DFT results

## hexagonal GaAuSc [P-62m]
PBEsol results
electronic DOS in a window of about ±0.4 eV centered on the Fermi energy: 0.345 states/eV per atom
G_Hill: 61.97 GPa
Young's modulus (Voigt–Reuss–Hill average): 158.0 GPa
C11: 208.9 GPa
C12: 75.98 GPa
C13: 88.31 GPa

## orthorhombic MnTa2Ti2 [Fmmm]
r²SCAN results
electronic DOS in a window of about ±0.4 eV centered on the Fermi energy: 0.960 states/eV per atom
highest Γ-point phonon frequency of the simulation cell: 312.2 cm-1

## rhombohedral GaTa2C [R3m], zinc on the gallium site, 25% Zn
optPBE-vdW results
electronic DOS in a window of about ±0.4 eV centered on the Fermi energy: 0.326 states/eV per atom

## trigonal PtSnSe4 [P-3m1]
r2SCAN+D3(BJ) results
electronic DOS in a window of about ±0.4 eV centered on the Fermi energy: 0.106 states/eV per atom

## hexagonal Ni2La2GeAs [P-6m2], neutral germanium self-interstitial, 24-atom cell
LDA results
electronic DOS in a window of about ±0.4 eV centered on the Fermi energy: 0.620 states/eV per atom

## rhombohedral Zn2IrMgO6 [R3]
MS-PBEl results
electronic DOS in a window of about ±0.4 eV centered on the Fermi energy: 0.545 states/eV per atom

## Sr4IrAu [P4/mmm]
r²SCAN results
electronic DOS in a window of about ±0.4 eV centered on the Fermi energy: 0.339 states/eV per atom

## tetragonal Ga4Zn3PtLa2 [P-4m2], neutral zinc vacancy (5-fold site), 40-atom cell
PBEsol results
electronic DOS in a window of about ±0.4 eV centered on the Fermi energy: 0.496 states/eV per atom

## orthorhombic In8CoY2 [Cmmm]
r2SCAN+rVV10+SOC results
electronic DOS in a window of about ±0.4 eV centered on the Fermi energy: 0.379 states/eV per atom

## Y2PtZn5 [P21/m], neutral Pt-on-Zn antisite (9-fold site), 32-atom cell
r²SCAN results
electronic DOS in a window of about ±0.4 eV centered on the Fermi energy: 0.472 states/eV per atom

## monoclinic Pt8YLa3 [Cm], calcium on the lanthanum site (next to 4 La and 12 Pt), 1 in 9
PBEsol results
remark: doubtful: the average over energy may be far from the value at the Fermi level itself, and can even change the other way
electronic DOS in a window of about ±0.4 eV centered on the Fermi energy: 0.512 states/eV per atom

## rhombohedral Pt3B2 [R-3c], nitrogen on the boron site, 1 in 16
r2SCAN+rVV10+SOC results
electronic DOS in a window of about ±0.4 eV centered on the Fermi energy: 0.209 states/eV per atom

## Sr2Ni3 [Cmce], (110) surface, 6.7 Å film
r²SCAN results
electronic DOS in a window of about ±0.4 eV centered on the Fermi energy: 1.037 states/eV per atom

## V2Ta4C3N3 [P3m1]
PBEsol results
electronic DOS in a window of about ±0.4 eV centered on the Fermi energy: 0.577 states/eV per atom
G_Hill: 189.5 GPa
Young's modulus (Voigt–Reuss–Hill average): 476.1 GPa
C11: 575.0 GPa
C12: 208.4 GPa
C13: 141.0 GPa

## trigonal Al6OsReU4 [P-3m1]
rVV10 results
electronic DOS in a window of about ±0.4 eV centered on the Fermi energy: 1.517 states/eV per atom
spin polarization near the Fermi level: 40.18 %
largest single-site spin moment (m_max): 1.828 μ_B

## trigonal V2Se3 [P-31c], on the lattice of Cr2Se3
r²SCAN results
electronic DOS in a window of about ±0.4 eV centered on the Fermi energy: 0.625 states/eV per atom
spin polarization near the Fermi level: 98.76 %
largest single-site spin moment (m_max): 2.083 μ_B

## tetragonal CuPt2Mo4Nb [P-4m2], neutral molybdenum antisite on the niobium site, 32-atom cell
HSE06 results
electronic DOS in a window of about ±0.4 eV centered on the Fermi energy: 0.547 states/eV per atom

## tetragonal Ga9In2Ag [P4/mmm], neutral indium vacancy, 24-atom cell
r2SCAN+D3(BJ)-ATM results
electronic DOS in a window of about ±0.4 eV centered on the Fermi energy: 0.377 states/eV per atom

## tetragonal Cu2La4O [I4/mmm], sulfur on the oxygen site, 1 in 5
r²SCAN results
electronic DOS in a window of about ±0.4 eV centered on the Fermi energy: 0.808 states/eV per atom

## orthorhombic Sc4CSeS2 [Imma], Imma order with 62% unlike pairs
r²SCAN results
electronic DOS in a window of about ±0.4 eV centered on the Fermi energy: 0.330 states/eV per atom
E − E(Cmmm ordering): 71.76 meV per atom

## orthorhombic NbZrSi4 [F222]
LDA results
electronic DOS in a window of about ±0.4 eV centered on the Fermi energy: 0.260 states/eV per atom

## orthorhombic Cu4Ni3Co [Cmm2]
PBEsol results
electronic DOS in a window of about ±0.4 eV centered on the Fermi energy: 1.083 states/eV per atom
spin polarization near the Fermi level: -48.99 %
largest single-site spin moment (m_max): 1.600 μ_B

## LaPtGeSi [P21/m], As substituting for Ge, 1 in 8
PBEsol results
electronic DOS in a window of about ±0.4 eV centered on the Fermi energy: 0.345 states/eV per atom

## rhombohedral ZnCuRhLa [R3m]
r²SCAN results
electronic DOS in a window of about ±0.4 eV centered on the Fermi energy: 0.467 states/eV per atom

## orthorhombic Pb5Ba3 [Cmcm]
optB86b-vdW results
electronic DOS in a window of about ±0.4 eV centered on the Fermi energy: 0.508 states/eV per atom

## hexagonal Os3YB2 [P6/mmm], neutral osmium antisite on the yttrium site, 36-atom cell
BEEF-vdW results
electronic DOS in a window of about ±0.4 eV centered on the Fermi energy: 0.569 states/eV per atom

## orthorhombic Mo2TaZrS8 [Pmm2]
rev-vdW-DF2 results
electronic DOS in a window of about ±0.4 eV centered on the Fermi energy: 0.540 states/eV per atom

## tetragonal CoIr9Ru2 [P4/mmm], +2.4% biaxial strain in the (001) plane, other dimensions held
MS1 results
electronic DOS in a window of about ±0.4 eV centered on the Fermi energy: 0.930 states/eV per atom
spin polarization near the Fermi level: 6.15 %

## TaGe [Cmmm]
r²SCAN results
electronic DOS in a window of about ±0.4 eV centered on the Fermi energy: 0.767 states/eV per atom

## monoclinic Y4PSe2S [P2/m]
rVV10 results
electronic DOS in a window of about ±0.4 eV centered on the Fermi energy: 0.386 states/eV per atom

## rhombohedral Ti2S3 [R-3], cobalt on the titanium site (site 2 of 3), 1 in 12
PBEsol results
electronic DOS in a window of about ±0.4 eV centered on the Fermi energy: 0.602 states/eV per atom
spin polarization near the Fermi level: 0.83 %
largest single-site spin moment (m_max): 1.370 μ_B

## monoclinic Al3In3N4As2 [Cm]
LDA results
electronic DOS in a window of about ±0.4 eV centered on the Fermi energy: 0.096 states/eV per atom